Within HSE12s, CsRb2As [Fm-3m] is found to have a conduction-band effective mass of 0.16 mₑ.